First-principles data

We ran r2SCAN+U on Rb2NaCeCl6 (Fm-3m) and found that its electron density-of-states effective mass is 20 m₀, its effective density of states for electrons at T = 300 K is 2.2e+21 cm⁻³, its gap to the next-higher conduction band in the same spin channel is 0.00 eV, its ΔE from CBM to opposite-spin CBM is 0.85 eV, its valence-band density-of-states effective mass is 24 m₀ and its valence-band effective DOS at 300 K is 3e+21 cm⁻³.

We ran DFT-r2SCAN on TlBeMnS3 (Cmcm) and found that its electron density-of-states effective mass is 3.9 m₀, its effective density of states for electrons at T = 300 K is 1.9e+20 cm⁻³, its gap to the next-higher conduction band in the same spin channel is 0.00 eV, its hole mass is 1.4 m₀, its valence-band density-of-states effective mass is 4.8 m₀ and its valence-band effective DOS at 300 K is 2.6e+20 cm⁻³.